Simulation summary

compound & symmetry & system & theory & remark & result \\
\hline
Ga$_2$ZnCuSc$_4$ & #166 & - & DFT-PBEsol & - & formation energy from the elements -0.51 eV/atom \\
BaCa2Te3 & P-3m1 & electrons & r²SCAN+SOC & - & S (900 K, doping 1e+18 cm⁻³) -631 uV/K; S (900 K, doping 1e+19 cm⁻³) -434 uV/K; S (900 K, doping 1e+20 cm⁻³) -241 uV/K; S (900 K, doping 1e+21 cm⁻³) -80 uV/K \\
Al$_5$CoTa & #123 & - & DFT (r2SCAN) & - & formation energy from the elements -0.30 eV/atom \\
TlCu$_2$Se$_2$O$_6$ & #2 & - & hybrid DFT (HSE06) & - & largest sphere-integrated Cu moment magnitude 0.39 Bohr magnetons \\
Li2NiZnSb2 & I-42d & (102) surface & DFT (r2SCAN) & - & H$_2$ adsorption energy ΔE$_{ads}$ in the molecular state from r2SCAN -0.41 eV \\
α-strontium aluminate & - & substitutional Mg on the Al site (Mg$_{Al}$), lattice site 2a (0.29 0.66 0.81), growth environment most favourable for its incorporation & r²SCAN with HSE06 band edges & - & E$_f$(q = +1, E$_F$ = E$_{VBM}$) 2.81 eV; E$_f$(q = 0, E$_F$ = E$_{VBM}$) 2.48 eV; E$_f$(q = -1, E$_F$ = E$_{VBM}$) 3.87 eV \\
SnAgPdCa & #216 & - & DFT (r2SCAN) & - & bulk modulus B 78 GPa \\
VAg$_3$SeS$_3$ & #160 & - & r²SCAN+rVV10 & - & density of states effective mass for electrons 13 m_0; effective density of states for electrons at room temperature 1.1e+21 cm^-3; ΔE to next CB 0.00 eV; hole effective mass m$_h$* 0.83 m_0; m$_h$* (DOS) 1.6 m_0; valence-band effective DOS at room temperature 5e+19 cm^-3 \\
ordered ZnSe$_{0.75}$Te$_{0.25}$ & #8 & - & DFT-PBEsol & - & hole effective mass (harmonic mean over directions) 0.238 m_0; G$_{VRH}$ 26.53 GPa; modulus of elasticity (Hill average) 69.35 GPa; polycrystalline Poisson's ratio ν (Hill average) 0.307; polycrystalline longitudinal elastic wave velocity v$_l$ 4.170 km/s \\
La$_{21}$Fe$_8$C$_{12}$Bi$_7$ & #225 & - & DFT (r2SCAN) & - & minimum Fe–C interatomic distance 1.96 angstrom; minimum La–C interatomic distance 2.56 angstrom; minimum La–Bi interatomic distance 3.45 angstrom \\
La4C5 & Pbam & - & DFT (r2SCAN) & - & Re ε$_r$ at 633 nm wavelength 2.4; imaginary relative permittivity (2nk) at 633 nm 8.2 \\
Al$_3$P$_2$As & #31 & - & PET-OMAD-S (machine-learned potential) & - & G$_{VRH}$ 40.26 GPa; modulus of elasticity (Hill average) 103.0 GPa; polycrystalline Poisson's ratio ν (Hill average) 0.279; empirically estimated Vickers hardness 6.080 GPa; polycrystalline longitudinal elastic wave velocity v$_l$ 6.803 km/s; transverse elastic wave velocity in the polycrystal 3.766 km/s \\
RbHg2S2Br & P21/m & - & r²SCAN+rVV10 & - & average Bader charge of Rb 0.83 e; average Bader charge of Hg 0.55 e; average Bader charge of S -0.58 e; average Bader charge of Br -0.78 e \\
Mn$_5$Zr$_2$B$_4$ & #69 & - & DFT (r2SCAN) & - & average Bader volume of Zr 13.1 Å³; average Bader volume of Mn 11.6 Å³; average Bader volume of B 10.6 Å³ \\
potassium tetrabromogallate (KGaBr$_4$) & #161 & (11$\bar{2}$0)-oriented surface, top layer 2 Br, then Br, from the bulk band edges & hybrid DFT (HSE06) & - & valence band maximum below the vacuum level 7.99 eV \\
Fr2KMn2F7 & I4/mmm & - & r²SCAN+U & - & average Bader volume of Fr 36.9 Å³; average Bader volume of K 19.4 Å³; average Bader volume of Mn 9.8 Å³; average Bader volume of F 15.1 Å³ \\
Cmcm ScSi(001) on an Ia$\bar{3}$ Gd$_2$O$_3$(110) substrate & - & - & r²SCAN+rVV10 & this method failed a lab check: work of separation & work of interfacial separation 1.58 J m-2 \\
Rb$_2$Se$_2$ & #189 & - & r²SCAN and r²SCAN+rVV10 & signs depend on the cell's orientation & linear electro-optic coefficient r$_{11}$ -0.41 pm/V \\
Ga$_5$InB$_2$N$_8$ & #160 & - & hybrid DFT (HSE06) & - & CBM effective mass 0.33 m_0 \\
LaAuGa & Imm2 & - & DFT (r2SCAN) & - & electric field gradient V$_{zz}$ at Ga 3.99 ×10²¹ V/m²; η of the EFG at Ga 0.07; absolute value of eQV_zz/h at the gallium nucleus 16.5 MHz; position of the highest-frequency peak in the gallium NQR spectrum 8.26 MHz \\
Cu$_2$BeGeS$_4$ & #82 & ε$_{biax}$ = -1.5% in the (001) plane & GW (G0W0 from r²SCAN) & - & lowest photon energy hν with α ≥ 10 μm⁻¹ 2.649 eV; spectral reflectance at 589 nm 25.33 %; n at 589 nm 3.026; extinction coefficient at 589 nm 0.005; n at 193 nm 2.542; extinction coefficient at 193 nm 1.748 \\
Rb2NaNpS4 & P2/m & - & r²SCAN+rVV10 & - & energy above the convex hull 62 meV atom⁻¹; energy of cohesion 4.02 eV/atom; mass per unit volume 4.27 g/cc; formation energy per atom including spin-orbit coupling -1.526 eV/atom \\
ScCrRu4Ga2 & P4/mmm & - & DFT (r2SCAN) & metallic, and in good metals electrons carry most of the heat & ratio of bulk modulus to shear modulus 2.37; speed of longitudinal sound waves 6.01 km/s; shear sound velocity 3.12 km/s; average elastic wave velocity v$_m$ 3.49 km/s; Θ$_D$ 432 K; minimal lattice thermal conductivity (k$_{min}$) 1.2 W m-1 K-1 \\
ZnInGaTe4 & I-4 & - & r²SCAN+rVV10 & - & ratio of bulk modulus to shear modulus 1.76; speed of longitudinal sound waves 3.28 km/s; shear sound velocity 1.87 km/s; average elastic wave velocity v$_m$ 2.07 km/s; Θ$_D$ 195 K; minimal lattice thermal conductivity (k$_{min}$) 0.39 W m-1 K-1 \\